formula, space group, method, result
InCr3Se3, "P63/m, no. 176", r2SCAN shifted to the HSE06 gap, refractive index for 589 nm light polarised normal to the c axis 3.83; index of refraction for c-polarized light (589 nm) 3.40
K2Mg[B6O7(OH)6]2·4H2O, "P-1, no. 2", r2SCAN shifted to the HSE06 gap, refractive index at 589 nm in a direction 38° from the a axis 1.47; refractive index at 34° from [001] at a wavelength of 589 nm 1.52; refractive index at 589 nm in a direction 42° from the b axis 1.53
Zn7Mo6O24, "P-1, no. 2", r2SCAN+U shifted to the HSE06 gap, refractive index at 589 nm in a direction 31° from the b axis 2.06; refractive index at 589 nm in a direction 36° from the a axis 2.10; refractive index at 26° from [001] at a wavelength of 589 nm 2.12
TiP2S6, "P42/m, no. 84", r2SCAN shifted to the HSE06 gap, refractive index for 589 nm light polarised normal to the c axis 3.25; index of refraction for c-polarized light (589 nm) 4.30
LiLa2Fe2Po2O12, "P3, no. 143", r2SCAN+U shifted to the HSE06 gap, refractive index for 589 nm light polarised normal to the c axis 2.36; index of refraction for c-polarized light (589 nm) 2.21
SrPb3S4, "Cmmm, no. 65", r2SCAN shifted to the HSE06 gap + SOC, refractive index for 589 nm light polarised parallel to the a-axis 3.78; nb(589 nm) 3.90; index of refraction for c-polarized light (589 nm) 3.80
LaIrH6, "R-3m, no. 166", r2SCAN shifted to the HSE06 gap, refractive index for 589 nm light polarised normal to the c axis 2.55; index of refraction for c-polarized light (589 nm) 2.87
Li3Mg2BrO6, C2/m, r2SCAN shifted to the HSE06 gap, index of refraction for c-polarized light (589 nm) 2.37; n(589 nm) for E ⊥ bc 2.43; nb(589 nm) 2.44